r²SCAN run on WCoIr2 [Cmcm] finished: second-order elastic constant C11 = 620 GPa, second-order elastic constant C12 = 174 GPa, second-order elastic constant C13 = 163 GPa, second-order elastic constant C22 = 526 GPa, second-order elastic constant C23 = 223 GPa, second-order elastic constant C33 = 595 GPa
r²SCAN run on NASICON-type calcium titanium phosphate finished: second-order elastic constant C11 = 126 GPa, second-order elastic constant C12 = 3.8 GPa, second-order elastic constant C13 = 64.5 GPa, second-order elastic constant C33 = 164 GPa, second-order elastic constant C44 = 66.0 GPa, second-order elastic constant C14 = -10.8 GPa
r²SCAN run on Li2Ca2P6O18·8H2O [P-1] finished: second-order elastic constant C11 = 83.5 GPa, second-order elastic constant C12 = 19.6 GPa, second-order elastic constant C13 = 26.6 GPa, second-order elastic constant C22 = 59.6 GPa, second-order elastic constant C23 = 27.3 GPa, second-order elastic constant C33 = 79.7 GPa
r²SCAN run on NaAsF6 (sodium hexafluoroarsenate) [Fm-3m] finished: second-order elastic constant C11 = 66.4 GPa, second-order elastic constant C12 = 5.4 GPa, second-order elastic constant C44 = 4.3 GPa